First-principles data

Crystal  Space group  Method  Remark  Result
Zr7O11N2  P1  r2SCAN+rVV10  -  net moment 0.00 μB/formula unit
C4H12I2CuN20  P4nc  r2SCAN+D3(BJ)-ATM  another spin order may be lower  total spin moment 1.00 μB per formula unit
CaZnAlSbO6  P4_2/n  r2SCAN meta-GGA  -  total magnetic moment per formula unit 0.00 μB
EuMoCN  R3m  DFT (PBE)  -  net magnetic moment 0.00 μB per formula unit
Mn2SeTe  P-6m2  rSCAN  -  total spin moment 0.00 μB per formula unit
GaTi6N4  Cmcm  r2SCAN meta-GGA  -  magnetic moment 0.00 μB per formula unit
HgGe(BO3)2  R-3  r2SCAN meta-GGA  -  total magnetic moment 0.00 μB/formula unit
Cs2LiMnCl6  Fm-3m  TPSS  another spin order may be lower  magnetic moment 4.0 μB per formula unit
Mn2TiSi  Fm-3m  r2SCAN meta-GGA  -  total magnetic moment 2.0 μB per formula unit
Ba3HfTiMnO9  P3m1  rMS-RPBEl  another spin order may be lower  total magnetic moment 3.0 μB per formula unit
Ag2CuAsSe4  I-4  r2SCAN+rVV10  -  total magnetic moment 0.00 μB per formula unit
GdAlO2  P4/mmm  r2SCAN meta-GGA  the magnetic order is undecided  total spin moment 4.18 μB/formula unit
Fe3Pt2Pd5  P4/mmm  PBEsol+SOC  another spin order may be lower  magnetic moment 10.68 μB per formula unit
Fe7Co2  P-3m1  DFT-LDA  -  magnetic moment 20.56 μB per formula unit
LaVSi3  P6_3/mmc  DFT (PBE)  -  net moment 0.00 μB/formula unit
NpSn3  P4/mmm  BEEF-vdW  -  net magnetic moment 0.00 μB/formula unit
TiV3S4  P-3m1  r2SCAN meta-GGA  -  net magnetic moment 0.00 μB/formula unit
Cs2KTl2F5  P4_2/m  r2SCAN meta-GGA  -  net magnetic moment 0.00 μB per formula unit
InGeTe3  P-31m  optB86b-vdW  -  total spin moment per formula unit 0.00 μB
Ba2Cu2IrO6  R-3m  r2SCAN meta-GGA  -  magnetic moment 0.00 μB/formula unit
barium cuprate (BaCuO2)  Cmcm  DFT (PBEsol)  other calculations of this phase find no net moment  net magnetic moment 0.97 μB per formula unit
Y4Sn2Se5  Immm  r2SCAN meta-GGA  -  magnetic moment 0.00 μB/formula unit
SmGa4  I4/mmm  r2SCAN meta-GGA  4f moments left out  total magnetic moment per formula unit 0.00 μB
C15 GdFe2  Fd-3m  revPBE  -  total magnetic moment 3.41 μB per formula unit